First-principles data

crystal & symmetry & case & theory & remark & result \\
\hline
Sc$_2$CoSbI$_2$ & P3m1, no. 156 & spin-unpolarized & r2SCAN+rVV10 & - & mass density 5.27 g cm⁻³; cohesive energy E$_c$ 4.09 eV per atom \\
SnGaNaP$_2$ & P6$_3$mc, no. 186 & - & DFT-HSE06 & - & calculated direct gap E$_g$^dir 1.71 eV; mass density 3.94 g cm⁻³; signed distance to the hull of all other phases (positive above) 17 meV atom⁻¹ \\
tetragonal zirconium oxysulfide & P4/nmm, no. 129 & - & Boltzmann equation in r2SCAN+rVV10 & - & coherence fraction κ$_C$/(κ$_P$ + κ$_C$) at 300 K from r2SCAN BTE calculations 1.24 %; max/min LTC anisotropy at 300 K (DFT-r2SCAN + BTE) 1.77; minimum principal component of κ$_{ph}$(300 K) from the BTE at the r²SCAN level 11.82 W/m-K; mean relative phonon linewidth at 300 K (BTE, r2SCAN) 0.85 %; average lattice thermal conductivity at 300 K (r2SCAN+rVV10) 17.87 W/m-K \\
PtRh & P4/mmm, no. 123 & - & DFT-r2SCAN & - & electric field gradient asymmetry η at the rhodium nucleus 0.00 \\
tungsten disilicide (001) grown on InGaN$_2$ (010) [wurtzite (10-10)] & - & - & r2SCAN+rVV10 & - & shortest distance across the interface 1.73 Å; interfacial dipole energy 0.67 eV \\
MnCdSe$_2$ & P3m1, no. 156 & - & r2SCAN+rVV10 shifted to the HSE06 gap & - & n(0) 2.42; electronic dielectric constant 5.85; refractive index at 589 nm 2.63; birefringence in the long-wavelength limit 0.043; Δn at 589 nm 0.050; threshold energy for direct absorption of 1 per micrometer 2.37 eV \\
brownmillerite GaScSr$_2$O$_5$ & - & p-type carriers & r2SCAN + spin-orbit coupling & - & thermopower S with 1e+18 carriers/cm³ at 300 K 575 uV/K; thermopower S with 1e+19 carriers/cm³ at 300 K 377 uV/K; thermopower S with 1e+20 carriers/cm³ at 300 K 186 uV/K; thermopower S with 1e+21 carriers/cm³ at 300 K 64 uV/K \\
Pt$_3$SrGe & I4mm, no. 107 & - & DFT-r2SCAN & - & ε′(633 nm) -2.2; imaginary part of the dielectric constant at a wavelength of 633 nm 23 \\
potassium ruthenate (K$_2$RuO$_4$) & Pnma, no. 62 & - & DFT-r2SCAN & - & conduction-band effective mass along a 24 m0 \\
Sr3Mg2Au4Ga2 & P-3m1 & - & DFT-r2SCAN & - & plasma frequency 4.37 eV; root-mean-square Fermi velocity 5.77 ×10⁵ m/s; ρλ 16.9 ×10⁻¹⁶ Ω m²; minimum plasma energy ħω_p 3.54 eV; plasma frequency along the direction where it is highest 4.73 eV; resistivity × MFP along the best axis 15.0 ×10⁻¹⁶ Ω m² \\
NpNa$_5$O$_6$ & C2/m, no. 12 & - & DFT-HSE06 & - & calculated bandgap 3.25 eV \\
Rb$_2$TeSe$_2$ & Imm2, no. 44 & - & r2SCAN+rVV10 & - & principal EFG component V$_{zz}$ at the Se site -27.6 ×10²¹ V/m²; electric field gradient asymmetry η at the selenium nucleus 0.42 \\
Ba2CoGe2O7 & P-421m & (101) surface, ending in O (out of GeO) over Ba, 2 O, Ge (out of GeO) and CoO & r2SCAN+U & - & surface energy 0.83 J m-2 \\
NbCu$_2$AgSe$_4$ & P-42m, no. 111 & vanadium-for-Nb substitution, under the most favorable growth conditions for the defect & r2SCAN+rVV10 with HSE06 band edges & - & formation energy at the VBM for charge state 0 0.17 eV; formation energy at the VBM for charge state -1 1.84 eV; formation energy at the VBM for charge state -2 4.22 eV \\
Zr2Mn2C3 & C2/m & - & DFT-r2SCAN & - & plasma frequency 0.71 eV; root-mean-square Fermi velocity 1.70 ×10⁵ m/s; ρλ 186 ×10⁻¹⁶ Ω m²; minimum plasma energy ħω_p 0.51 eV; plasma frequency along the direction where it is highest 0.90 eV; resistivity × MFP along the best axis 130 ×10⁻¹⁶ Ω m² \\
BiY$_3$O$_7$ & P-1, no. 2 & point defect V$_{O}$, 2i site at (0.45, 0.36, 0.66) & DFT-HSE06 & further charges may be stable & transition level (2+/0) above E$_v$ 1.78 eV; transition level (2+/0) below E$_c$ 1.27 eV \\
Mg$_2$SrF$_6$ & P-31m, no. 162 & - & DFT-r2SCAN & - & energy above hull (E$_{hull}$) 21 meV atom⁻¹; cohesive energy E$_c$ 5.11 eV per atom; mass density 3.39 g cm⁻³ \\
CaLa3Ir2 & Ibam & - & DFT-r2SCAN & metallic, and in good metals electrons carry most of the heat & B/G ratio 4.90; compressional wave velocity 3.18 km/s; shear sound velocity 1.27 km/s; Debye velocity 1.44 km/s; T$_D$ 138 K; amorphous limit of the lattice thermal conductivity 0.33 W/m-K \\
Y5AuSe4 & I4/m & - & DFT-r2SCAN & - & abs. cross section per particle volume (small sphere in water, 400–700 nm) 29 μm²/μm³; abs. cross section per particle volume (small sphere in water, 700–1350 nm) 8.6 μm²/μm³ \\
UAgLi$_2$Br$_8$ & P-1, no. 2 & - & r2SCAN+U & - & mean atoms-in-molecules (AIM) basin volume for Li 4.1 Å3; mean atoms-in-molecules (AIM) basin volume for Ag 23.1 Å3; mean atoms-in-molecules (AIM) basin volume for U 18.8 Å3; mean atoms-in-molecules (AIM) basin volume for Br 41.0 Å3 \\
MgSr$_4$Se$_5$ & I4/mmm, no. 139 & - & DFT-HSE06 & - & calculated lowest direct band-gap energy E$_{dir}$ 2.892 eV \\
CeTlK$_2$S$_4$ & P2/m, no. 10 & - & r2SCAN+rVV10 & - & magnetization 0.039 T; spin polarization at the Fermi level 77 % \\
In$_4$Ag$_3$MgLa$_2$ & P-4m2, no. 115 & - & DFT-r2SCAN & - & R at λ = 450 nm 47 %; R at λ = 550 nm 48 %; R at λ = 633 nm 55 %; R at λ = 650 nm 55 % \\
Fr$_4$Br$_3$I & Cmmm, no. 65 & - & PET-MAD-S 1.6 (machine-learned potential) & doubtful: it relaxed to a cell whose proportions differ from the given one's by over 8%; without LO-TO splitting & maximum zone-center phonon frequency (no LO-TO splitting) 68 1/cm \\